First-principles data

According to r2SCAN+rVV10, In2 Na16 S7 (P4/mmm) has a density of 2.35 g/cm³, an energy above competing phases of 34 meV/atom, a cohesive energy of 2.87 eV/atom and a states at Fermi level of 0.07 per eV per atom. According to r2SCAN+U, La4 Na1 Ni1 O8 (C2/m) has a density of 6.54 g/cm³ and an energy above competing phases of 26 meV/atom. At the DFT-r2SCAN level, C2 Nb1 Ti1 (R-3m) shows a density of 6.39 g/cm³, a cohesive energy of 7.43 eV/atom and a states at Fermi level of 0.30 per eV per atom. At the r2SCAN+U+rVV10 level, Cl4 Cs3 F2 Fe1 (P4/mmm) shows a density of 3.95 g/cm³. According to DFT-r2SCAN, Al1 Ga1 Mg1 O4 (Imma) has a density of 4.55 g/cm³, an energy above competing phases of 18 meV/atom and a cohesive energy of 5.61 eV/atom. Experimentally, CoP3 (Im-3) has a density of 4.41 g/cm³ (skutterudite, 298 K, X-ray density). According to r2SCAN+rVV10, cobalt triphosphide skutterudite has a density of 4.46 g/cm³ and a cohesive energy of 4.43 eV/atom. At the DFT-r2SCAN level, Al1 Ga1 O6 Te1 (P312) shows a density of 5.93 g/cm³, an energy above competing phases of 95 meV/atom and a cohesive energy of 4.79 eV/atom. At the DFT-r2SCAN level, Ba1 Ge2 Pt2 (I4/mmm) shows a density of 9.91 g/cm³, a cohesive energy of 5.00 eV/atom and a states at Fermi level of 0.488 per eV per atom. Experiment gives LiVO2 (R-3m) a density of 4.4 g/cm³. At the DFT-PBE level, O3-LiVO2 shows a density of 4.23 g/cm³, an energy above competing phases of 12 meV/atom, a cohesive energy of 5.55 eV/atom and a states at Fermi level of 0.28 per eV per atom. At the r2SCAN+rVV10 level, In1 Na1 Te2 (I4/mcm) shows a density of 5.29 g/cm³, an energy above competing phases of -20 meV/atom and a cohesive energy of 2.93 eV/atom. At the r2SCAN+U level, Cl7 Cu4 Sc1 (F-43m) (spin-unpolarized) shows a density of 3.20 g/cm³. At the DFT-r2SCAN level, Li1 Np1 O5 Si1 (Cc) shows a density of 5.31 g/cm³, an energy above competing phases of 59 meV/atom and a cohesive energy of 6.09 eV/atom.